DFT results

We ran r²SCAN on CaHfZn in P4/nmm and found that its interband imaginary permittivity ε″ at 3 eV is 6.4 and its interband imaginary permittivity ε″ at 5 eV is 4.9.

We ran r²SCAN on BaAg2Zn4 in I4/mmm and found that its interband imaginary permittivity ε″ at 3 eV is 12 and its interband imaginary permittivity ε″ at 5 eV is 3.1.

When YScNi2Al4 in Amm2 is calculated with r²SCAN, the interband imaginary permittivity ε″ at 0.5 eV is 36, the interband imaginary permittivity ε″ at 0.75 eV is 26, the interband imaginary permittivity ε″ at 1 eV is 17, the interband imaginary permittivity ε″ at 1.25 eV is 36, the interband imaginary permittivity ε″ at 1.5 eV is 28 and the interband imaginary permittivity ε″ at 2 eV is 18.

When Sr2CaPdPt6B2 in R-3m is calculated with r²SCAN, the interband imaginary permittivity ε″ at 0.5 eV is 46, the interband imaginary permittivity ε″ at 0.75 eV is 41, the interband imaginary permittivity ε″ at 1 eV is 41, the interband imaginary permittivity ε″ at 1.25 eV is 36, the interband imaginary permittivity ε″ at 1.5 eV is 37 and the interband imaginary permittivity ε″ at 2 eV is 15.

We ran r²SCAN+rVV10 on La2CoGaBi in P4/mmm and found that its interband imaginary permittivity ε″ at 0.5 eV is 26, its interband imaginary permittivity ε″ at 0.75 eV is 20, its interband imaginary permittivity ε″ at 1 eV is 14, its interband imaginary permittivity ε″ at 1.25 eV is 20, its interband imaginary permittivity ε″ at 1.5 eV is 18 and its interband imaginary permittivity ε″ at 2 eV is 20.

We ran r²SCAN on Ca2NiAl4Ge2 in I4/mmm and found that its interband imaginary permittivity ε″ at 3 eV is 22 and its interband imaginary permittivity ε″ at 5 eV is 8.2.

We ran r²SCAN on Ba3Ca2Au4Zn2 in P-3m1 and found that its interband imaginary permittivity ε″ at 0.5 eV is 56, its interband imaginary permittivity ε″ at 0.75 eV is 45, its interband imaginary permittivity ε″ at 1 eV is 37, its interband imaginary permittivity ε″ at 1.25 eV is 31, its interband imaginary permittivity ε″ at 1.5 eV is 23 and its interband imaginary permittivity ε″ at 2 eV is 11.

When Nb5Rh4Zn in P4/mmm is calculated with r²SCAN, the interband imaginary permittivity ε″ at 0.5 eV is 110, the interband imaginary permittivity ε″ at 0.75 eV is 52, the interband imaginary permittivity ε″ at 1 eV is 28, the interband imaginary permittivity ε″ at 1.25 eV is 23, the interband imaginary permittivity ε″ at 1.5 eV is 25 and the interband imaginary permittivity ε″ at 2 eV is 32.

When Cu6Au2Ga in C2/m is calculated with r²SCAN, the interband imaginary permittivity ε″ at 0.5 eV is 108, the interband imaginary permittivity ε″ at 0.75 eV is 67, the interband imaginary permittivity ε″ at 1 eV is 40, the interband imaginary permittivity ε″ at 1.25 eV is 29, the interband imaginary permittivity ε″ at 1.5 eV is 20 and the interband imaginary permittivity ε″ at 2 eV is 12.

We ran r²SCAN on MgIrIn4 in Pmma and found that its interband imaginary permittivity ε″ at 0.5 eV is 43, its interband imaginary permittivity ε″ at 0.75 eV is 21, its interband imaginary permittivity ε″ at 1 eV is 31, its interband imaginary permittivity ε″ at 1.25 eV is 35, its interband imaginary permittivity ε″ at 1.5 eV is 38 and its interband imaginary permittivity ε″ at 2 eV is 32.

When Sc2HfPd5 in Pbam is calculated with r²SCAN, the interband imaginary permittivity ε″ at 3 eV is 10 and the interband imaginary permittivity ε″ at 5 eV is 13.

We ran r²SCAN on CaC2-type lanthanum dicarbide and found that its interband imaginary permittivity ε″ at 0.5 eV is 12, its interband imaginary permittivity ε″ at 0.75 eV is 3.7, its interband imaginary permittivity ε″ at 1 eV is 1.6, its interband imaginary permittivity ε″ at 1.25 eV is 1.0, its interband imaginary permittivity ε″ at 1.5 eV is 0.71 and its interband imaginary permittivity ε″ at 2 eV is 0.37.

We ran r²SCAN on Y2MgZn2 in Cmmm and found that its interband imaginary permittivity ε″ at 0.5 eV is 60, its interband imaginary permittivity ε″ at 0.75 eV is 34, its interband imaginary permittivity ε″ at 1 eV is 22, its interband imaginary permittivity ε″ at 1.25 eV is 17, its interband imaginary permittivity ε″ at 1.5 eV is 18 and its interband imaginary permittivity ε″ at 2 eV is 14.

When BaPt2Zn in R-3m is calculated with r²SCAN, the interband imaginary permittivity ε″ at 3 eV is 9.1 and the interband imaginary permittivity ε″ at 5 eV is 5.4.

We ran r²SCAN on BaCa4Zn in P4/mmm and found that its interband imaginary permittivity ε″ at 3 eV is 3.6 and its interband imaginary permittivity ε″ at 5 eV is 2.9.

We ran r²SCAN on YHfPt2 in P2_1/m and found that its interband imaginary permittivity ε″ at 0.5 eV is 57, its interband imaginary permittivity ε″ at 0.75 eV is 44, its interband imaginary permittivity ε″ at 1 eV is 34, its interband imaginary permittivity ε″ at 1.25 eV is 27, its interband imaginary permittivity ε″ at 1.5 eV is 23 and its interband imaginary permittivity ε″ at 2 eV is 21.